First-principles data

NiCo2HfO6 (#146), (0001) biaxial strain, ε = +0.8% by PBEsol → largest local spin magnetic moment μ_spin 1.444 Bohr magnetons, energy relative to the unstrained structure 1.162 meV atom⁻¹, direction-averaged in-plane stress σip (positive for tension) 2.423 GPa
Li2TiCrSe4 (P2/m) by HSE06 → largest local spin magnetic moment μ_spin 3.196 Bohr magnetons
Cs2Li2RhO4 (#71) by HSE06 → largest local spin magnetic moment μ_spin 0.626 Bohr magnetons
TlCrO2Cl2 (Pmm2), spins alternating (001) planes by r2SCAN+rVV10 → largest local spin magnetic moment μ_spin 2.622 Bohr magnetons, total energy with respect to the ferromagnetically initialized calculation -0.11 meV per Cr atom
CaReF6 (R-3m) by DD-RSH-CAM → largest local spin magnetic moment μ_spin 1.879 Bohr magnetons
Ba2RuInO6 (#225) by r2SCAN (remark: not the ground state) → largest local spin magnetic moment μ_spin 1.759 Bohr magnetons
HgMnBr6 (#12) by SCAN+rVV10 → largest local spin magnetic moment μ_spin 3.183 Bohr magnetons
CaReBr5Cl (#1) by r2SCANh (remark: not the ground state) → largest local spin magnetic moment μ_spin 2.129 Bohr magnetons
Cs2RbFeF6 (#87), ferromagnetic (110) planes stacked antiferromagnetically by r2SCAN → largest local spin magnetic moment μ_spin 4.264 Bohr magnetons
DyOF (#166) by r2SCAN → largest local spin magnetic moment μ_spin 4.844 Bohr magnetons
FeCuC5N6O (#107), (110) biaxial strain, ε = -0.8% by MS1 → largest local spin magnetic moment μ_spin 0.742 Bohr magnetons
TiNiCl6 (P-31m) by rev-vdW-DF2 → largest local spin magnetic moment μ_spin 1.349 Bohr magnetons
KGdTe4(100) surface (#125), 6.7 Å thick film by HSE12s → largest local spin magnetic moment μ_spin 7.111 Bohr magnetons
NbVI6 (#162) by MS0 → largest local spin magnetic moment μ_spin 2.455 Bohr magnetons
FeNO4 (#5) by PBEsol → largest local spin magnetic moment μ_spin 3.840 Bohr magnetons
In2PbMnCl6 (#148) by HSE06 → largest local spin magnetic moment μ_spin 4.560 Bohr magnetons
Ba2Ni3O5 (#71), cell parameters taken from Ba2Cu3O5 by PBEsol (remark: doubtful: two programs disagree under PBEsol) → largest local spin magnetic moment μ_spin 0.728 Bohr magnetons
K2LiMnH6 (#164) by r2SCAN+rVV10 → largest local spin magnetic moment μ_spin 1.689 Bohr magnetons, orbital magnetic moment of the most magnetic element -0.008 Bohr magnetons
Ta2VO6 (#136) by PBEsol+U (remark: not the ground state) → largest local spin magnetic moment μ_spin 2.533 Bohr magnetons
BiInMn2O6 (#146) by r2SCAN-L → largest local spin magnetic moment μ_spin 4.117 Bohr magnetons
thortveitite-type Lu2Si2O7, Nb(Si), 1 of 6 replaced by PBEsol (remark: doubtful: two programs disagree under PBEsol) → largest local spin magnetic moment μ_spin 0.410 Bohr magnetons
Mg4VO5 (I4/m) by WC (remark: not the ground state) → largest local spin magnetic moment μ_spin 2.123 Bohr magnetons
Li3Dy (#225) by PBEsol → largest local spin magnetic moment μ_spin 4.547 Bohr magnetons
SrVF6 (#166), FM by optB88-vdW → largest local spin magnetic moment μ_spin 0.904 Bohr magnetons
CuZn2P2O8 (P-1), (001) surface, 12.3 Å film by BEEF-vdW → largest local spin magnetic moment μ_spin 0.608 Bohr magnetons
HNiOCl(010) surface (#160), 4.9 Å thick film by r2SCAN (remark: doubtful: the result may have an error that comes from the set-up or the analysis) → largest local spin magnetic moment μ_spin 1.664 Bohr magnetons
Mn2Ta2O7 (C2/m), (110) surface, 10.5 Å film by r2SCAN (remark: not the ground state) → largest local spin magnetic moment μ_spin 4.272 Bohr magnetons
Na3CrO8 (#121) by RS-DDH → largest local spin magnetic moment μ_spin 1.437 Bohr magnetons
Li3CeBi2 (P-3m1), +1.5% biaxial strain in the (10-10) plane by TASK → largest local spin magnetic moment μ_spin 0.962 Bohr magnetons
CrAl (Fd-3m), +3% biaxial strain in the (110) plane by PBEsol → largest local spin magnetic moment μ_spin 1.530 Bohr magnetons, magnetocrystalline anisotropy energy (positive for an easy axis) -0.004 meV atom⁻¹, volumetric magnetocrystalline anisotropy Kmc (positive for easy axis, negative for easy plane) -0.050 MJ/m³, orbital magnetic moment of the most magnetic element -0.006 Bohr magnetons, energy relative to the unstrained structure 16.77 meV atom⁻¹
MgCuF4 (#14) by r2SCAN → largest local spin magnetic moment μ_spin 0.797 Bohr magnetons
Cu2MnI4 (#121), cell parameters taken from Cu2CoI4 by HSE06 → largest local spin magnetic moment μ_spin 4.622 Bohr magnetons